Cs3MnI5 [I4/mcm] by r²SCAN+U+rVV10 -> vibrational Helmholtz energy A_vib at 50 K 9 meV/atom, vibrational Helmholtz energy A_vib at 100 K -4 meV/atom, vibrational Helmholtz energy A_vib at 200 K -47 meV/atom, vibrational Helmholtz energy A_vib at 298 K -101 meV/atom, vibrational Helmholtz energy A_vib at 600 K -313 meV/atom, vibrational Helmholtz energy A_vib at 1000 K -654 meV/atom
La2OS2 [Cmc21] by DFT (r2SCAN) -> DOS effective mass m_d* of the conduction band 0.70 m₀, N_C (300 K) 1.5e+19 cm^-3, ΔE to next CB 0.76 eV, effective mass of holes 2.3 m₀, m_h* (DOS) 6.8 m₀, effective density of states for holes at T = 300 K 4.5e+20 cm^-3
CuAlGeS4 [I-4], V(Al) defect, in the growth that favours it most by r²SCAN with HSE06 band edges -> ΔE_f(q = -1) with the Fermi energy at the VBM 3.77 eV, ΔE_f(q = -2) with the Fermi energy at the VBM 5.32 eV, ΔE_f(q = -3) with the Fermi energy at the VBM 7.07 eV
AgAl3As2Te2 [P-4m2], at 600 K by r²SCAN+rVV10 -> median phonon group velocity (heat-carrying modes, minimum-κ direction) 1.7 km s⁻¹, median lifetime of heat-carrying phonons along the direction of lowest thermal conductivity 20 ps
Hf4IrCu [P4/mmm] by DFT (r2SCAN) -> real part of the relative permittivity at 633 nm 0.54, imaginary dielectric function ε_2(633 nm) 17
Ca4Au3Si [Pmm2] by DFT (r2SCAN) -> width of the energy range where the principal components of Re ε differ in sign 0.00 eV, average interband ε₂ between 800 and 2500 nm 29
LiIrSe2 [R-3m] by DFT (r2SCAN) (remark: doubtful) -> mean electronic dielectric constant ε_∞ 11.25, long-wavelength refractive index n_∞ averaged over polarisation directions 3.354
CsMgTiF6 [Imma] by r²SCAN+U -> magnitude of e²qQ/h at the Mg site 6.58 MHz, highest nuclear quadrupole resonance frequency of magnesium 1.97 MHz, principal EFG component V_zz at the Ti site 6.95 ×10²¹ V/m², EFG asymmetry parameter η at the Ti site 0.73, magnitude of e²qQ/h at the Ti site 41.5 MHz, highest nuclear quadrupole resonance frequency of titanium 8.39 MHz
Y3Al2 [P4/mbm] by hybrid DFT (HSE06) -> N(E) within ~0.4 eV of E_F 0.798 states/eV per atom
MnAs2O4 [P42/mbc], at 600 K by r²SCAN+U -> cutoff frequency for 50% of the phonon heat transport in 100 nm grains 57 1/cm, cutoff frequency for 90% of the phonon heat transport in 100 nm grains 371 1/cm
C3H7N9O [P21/c] by r²SCAN+rVV10 shifted to the HSE06 gap -> real part of the refractive index at 589 nm with the electric field 28° off the a axis 1.51, refractive index at 589 nm for light polarized along b 1.85, 589 nm refractive index for polarization 27° off the c-axis 2.02
InMo3S3 [P63/m] by DFT (r2SCAN) -> ΔE_f -0.61 eV atom⁻¹
AuZn on GaN(000-1) by DFT (r2SCAN) -> interfacial energy γ 1.11 J/m²
MgCdSi2P4 [I-4], V(Cd) defect by hybrid DFT (HSE06) (remark: further charges may be stable) -> (+2/0) charge transition level above the VBM 0.29 eV, (+2/0) charge transition level below the CBM 1.83 eV, (0/-1) charge transition level above the VBM 0.64 eV, (0/-1) charge transition level below the CBM 1.47 eV, (-1/-2) charge transition level above the VBM 0.91 eV, (-1/-2) charge transition level below the CBM 1.20 eV
Ti4MoC4N [R-3m] by DFT (r2SCAN) -> NN Ti–C separation 2.14 Å, NN Ti–N separation 2.15 Å, NN Mo–C separation 2.17 Å
Ba2LaNpO6 [P21/c] by hybrid DFT (HSE06) -> computed minimum direct band gap 3.15 eV